[DFT-r2SCAN] Ta2VN5 (C2/m, No. 12): cell volume (96 atoms) = 1161 Å³
[EAM (force field)] Ta3TiMo2 (P4/mmm, No. 123): cell volume V = 102.4 Å³, number of formula units Z = 1
[DFT (LDA)] ordered SrS0.5Se0.5 (R-3m, No. 166): conventional cell volume (hexagonal axes, 12 atoms) = 327.5 Å³
[EAM (force field)] CoPt7 (I4/mmm, No. 139): conventional cell volume = 232.0 Å³, number of formula units Z = 2, volume per atom = 14.50 Å³
[DFT-r2SCAN] ordered Hf0.75Zr2.25O (R32, No. 155): volume of the conventional unit cell (hexagonal axes) = 852.5 Å³, number of atoms in the cell = 48
[r²SCAN+rVV10] Tl2CdSiTe4 (I-42m): unit cell volume = 503.7 Å³, number of formula units Z = 2
[DFT-PBE] B20 RuGe: unit cell volume = 118.8 Å³, number of formula units Z = 4
[r²SCAN+U+rVV10] Ag3Co3MnO8 (P2/m, No. 10): conventional cell volume (30 atoms) = 321.3 Å³
[DFT-PBEsol] MnHfSb2 (P-3m1, No. 164): cell volume = 85.40 Å³, number of atoms in the cell = 4
[DFT-PBEsol] ordered Zn0.25Cd0.75S (P-43m, No. 215): unit cell volume = 186.3 Å³, number of atoms in the cell = 8
[PET-MAD-S 1.6 (machine-learned potential)] HfTa2Nb2 (R-3m): volume of the unit cell (hexagonal axes) = 283.2 Å³, number of atoms in the cell = 15
[DFT-r2SCAN] high-pressure clinoenstatite (MgSiO3): unit cell volume (40 atoms) = 403.6 Å³
[PET-OMAD-S (machine-learned potential)] AlW6 (Fmmm, No. 69): cell volume V (28 atoms) = 435.0 Å³, volume per atom = 15.53 Å³
[DFT-r2SCAN] ordered BaSe0.75S1.25 (P1, No. 1): unit cell volume = 375.9 Å³, number of atoms in the cell = 12, volume per atom = 31.32 Å³
[DFT-HSE06] 4H-ZnS: unit cell volume = 159.7 Å³, number of atoms in the cell = 8, volume per atom = 19.96 Å³
[DFT (LDA)] CaPd5 (P6/mmm, No. 191): conventional cell volume = 101.7 Å³, number of atoms in the cell = 6